First-principles data

Crystal	Theory	Remark	Result
film of monoclinic HfO2(11-1) on hexagonal CdS(10-10)	r2SCAN+rVV10	-	interface separation energy 0.74 J/m²; minimum atom–atom distance between film and substrate 2.35 Å; interface dipole potential step ΔV -0.51 eV
film of tetragonal Zr5Te4(110) on trigonal Si3N4(10-10)	r2SCAN+rVV10	this method failed a lab check: work of separation	interface separation energy 1.60 J/m²
R-3 ScCl3(0001) on P-3m1 Ge2Sb2Te5(0001)	r2SCAN+rVV10	-	interface separation energy 0.18 J/m²; minimum atom–atom distance between film and substrate 3.64 Å; interface dipole potential step ΔV 0.01 eV
film of tetragonal MgSiAs2(101) on tetragonal ZnGeAs2(101), lattice match 3	r2SCAN+rVV10	-	interface separation work (W_sep) 1.78 J/m²; d_min across the interface 2.37 Å; interfacial dipole shift -0.52 eV
Os(0001) on SrSnO3(001) (orthorhombic perovskite structure)	r2SCAN+rVV10	this method failed a lab check: a work of adhesion's change between two substrates	work of interfacial separation per unit area 2.25 J/m²; Wad (capped at 2γ_metal) 2.25 J/m²; contact angle (CA) 113 °
film of fcc Cu(111) on orthorhombic Ca3SiO(100)	r2SCAN+rVV10	this method failed a lab check: work of separation	interface separation energy 1.30 J/m²
F-43m InP(110) on P63/m Ba4Ta2O9(0001), fit 2	r2SCAN+rVV10	-	interface separation energy 0.686 J/m²; minimum atom–atom distance between film and substrate 2.18 Å; interface dipole potential step ΔV 3.46 eV
film of bcc Li(110) on hexagonal HfB2(11-20), lattice match 4	r2SCAN+rVV10	-	interface separation energy 2.80 J/m²; minimum atom–atom distance between film and substrate 2.24 Å; work function of Li minus that of HfB2 -1.16 eV
film of cubic VH2(110) on tetragonal ZnGeAs2(101)	r2SCAN+rVV10	this method failed a lab check: work of separation	interface separation energy 1.18 J/m²
P-3m1 CaMg2Sb2(0001) on R-3c Al2O3(0001)	r2SCAN+rVV10	-	interface separation energy 2.20 J/m²; minimum atom–atom distance between film and substrate 2.23 Å; interface dipole potential step ΔV 1.14 eV
film of cubic NaCl(100) on monoclinic Sc2Si2O7(110)	r2SCAN+rVV10	-	interface separation energy 0.484 J/m²; minimum atom–atom distance between film and substrate 2.33 Å; interface dipole potential step ΔV -0.476 eV
film of TiO2(110) (P42/mnm) on tetragonal BPO4(100)	r2SCAN+rVV10	-	interface separation energy 0.957 J/m²; minimum atom–atom distance between film and substrate 1.43 Å; interface dipole potential step ΔV -1.10 eV